First-principles data

MoReC (molybdenum rhenium carbide) (space group P6_3mc, #186) was studied in r2SCAN meta-GGA, where its conventional cell volume equals 71.40 Å³, its number of formula units Z equals 2 and its volume per atom equals 11.90 Å³.
Within r2SCAN meta-GGA, CuAlS2 (copper aluminum sulfide) (space group Pmc2_1, #26) is found to have a conventional cell volume of 146.8 Å³ and a number of atoms in the cell of 8.
Within rVV10, beta-acetonitrile (C2H3N) (space group Cmc21) is found to have a conventional cell volume of 228.6 Å³ and a number of formula units Z of 4.
Within optB88-vdW, Ba2HgS5 (space group Pnma) is found to have a conventional cell volume of 886.7 Å³ and a number of atoms in the cell of 32.
HgSiSF6 (space group P-1) was studied in r2SCAN meta-GGA, where its conventional cell volume equals 246.8 Å³ and its number of formula units Z equals 2.
Within HSE06 hybrid DFT, TlLaO2 (space group R-3m) is found to have a conventional cell volume (hexagonal axes) of 232.6 Å³, a number of atoms in the cell of 12 and a volume per atom of 19.38 Å³.
BiCu2PS2 (space group I4/mmm, #139) was studied in DFT (PBE), where its conventional cell volume equals 261.0 Å³ and its number of formula units Z equals 2.
Within r2SCAN meta-GGA, Fr5Cl2I3 (space group C2/m) is found to have a conventional cell volume of 1097 Å³, a number of atoms in the cell of 20 and a volume per atom of 54.83 Å³.
Ta3W4Mo (space group Pmm2) was studied in r2SCAN meta-GGA, where its conventional cell volume equals 134.9 Å³, its number of formula units Z equals 1 and its volume per atom equals 16.86 Å³.
BaSr5Ti4O14 (barium strontium titanium oxide) (space group Cmmm, #65) was studied in r2SCAN meta-GGA, where its conventional cell volume equals 632.2 Å³ and its number of atoms in the cell equals 48.
the Ti-Nb-Pd-Pt compound Ti6Nb2Pd3Pt (space group I4mm, #107) was studied in PET-OMAD-S (machine-learned potential), where its conventional cell volume (24 atoms) equals 377.7 Å³.
Within HSE06+D3(BJ), PSe2 (space group R-3m, #166) is found to have a conventional cell volume (hexagonal axes, Z = 6) of 357.5 Å³.
Within r2SCAN meta-GGA, Li4AgCl5 (space group R-3m) is found to have a conventional cell volume (hexagonal axes, Z = 3) of 531.2 Å³ and a volume per atom of 17.71 Å³.
Li2ZnGaAlS5 (space group P2_1, #4) was studied in r2SCAN+rVV10, where its conventional cell volume equals 781.6 Å³, its number of formula units Z equals 4 and its volume per atom equals 19.54 Å³.
TaSi7C8 (space group R3m, #160) was studied in MACE-MPA-0 (machine-learned potential), where its conventional cell volume (hexagonal axes) equals 529.3 Å³, its number of atoms in the cell equals 48 and its volume per atom equals 11.03 Å³.
RbLiSe (rubidium lithium selenide) (space group P4/nmm, #129) was studied in r2SCAN+rVV10, where its conventional cell volume (6 atoms) equals 155.9 Å³.
HfTiCu2Ge2 (hafnium titanium copper germanide) (space group I4mm, #107) was studied in PET-MAD-S 1.6 (machine-learned potential), where its conventional cell volume equals 182.2 Å³, its number of formula units Z equals 2 and its volume per atom equals 15.18 Å³.
Within rev-vdW-DF2, LiAsO2 (space group P2_1/m, #11) is found to have a conventional cell volume (Z = 2) of 104.8 Å³.
PbTiO2Se (space group P4/mmm, #123) was studied in DFT-LDA, where its conventional cell volume equals 78.56 Å³, its number of formula units Z equals 1 and its volume per atom equals 15.71 Å³.
Within PBEsol+D3(BJ), CdHgSe2 (cadmium mercury selenide) (space group R3m, #160) is found to have a conventional cell volume (hexagonal axes) of 672.5 Å³ and a number of formula units Z of 6.
Zn3SnSi2O9 (space group C2, #5) was studied in DFT (PBEsol), where its conventional cell volume equals 425.6 Å³ and its number of atoms in the cell equals 30.
Ti4PbC3 (titanium lead carbide) (space group P6_3/mmc, #194) was studied in r2SCAN meta-GGA, where its conventional cell volume (16 atoms) equals 204.5 Å³.
TiIrO3 (titanium iridium oxide) (space group R3c, #161) was studied in MACE-MPA-0 (machine-learned potential), where its conventional cell volume (hexagonal axes, 30 atoms) equals 318.4 Å³ and its volume per atom equals 10.61 Å³.
Zr2TiCo6P6 (zirconium titanium cobalt phosphide) (space group Fmmm, #69) was studied in SevenNet-0 (machine-learned potential), where its conventional cell volume (Z = 4) equals 767.5 Å³.
La(OH)3·H2O (space group P1, #1) was studied in r2SCAN+D4, where its conventional cell volume (10 atoms) equals 95.30 Å³ and its volume per atom equals 9.530 Å³.
Within PET-OMat-S (machine-learned potential), beta-Ag2CdI4 (space group I-42m, #121) is found to have a conventional cell volume of 566.8 Å³ and a number of atoms in the cell of 14.
Sn5S2Se2Te (space group R3m, #160) was studied in DFT (PBEsol), where its conventional cell volume (hexagonal axes) equals 782.2 Å³, its number of formula units Z equals 3 and its volume per atom equals 26.07 Å³.
Within PET-OMAD-S (machine-learned potential), Li3AuS2 (lithium gold sulfide) (space group Ibam, #72) is found to have a conventional cell volume of 398.9 Å³ and a number of formula units Z of 4.
Within PET-MAD-S 1.6 (machine-learned potential), AgAlTe2 (silver aluminum telluride) (space group R-3m, #166) is found to have a conventional cell volume (hexagonal axes) of 299.0 Å³ and a number of formula units Z of 3.
Rb2PtSe2 (rubidium platinum selenide) (space group Immm, #71) was studied in PET-OMat-S (machine-learned potential), where its conventional cell volume (Z = 2) equals 305.9 Å³ and its volume per atom equals 30.59 Å³.
Within PET-OMat-S (machine-learned potential), Ni4Al2BiSb (nickel aluminum bismuth antimonide) (space group Pm, #6) is found to have a conventional cell volume (8 atoms) of 122.5 Å³.
Within rev-vdW-DF2, HgI (mercury iodide) (space group I4/mmm, #139) is found to have a conventional cell volume of 284.3 Å³ and a number of atoms in the cell of 8.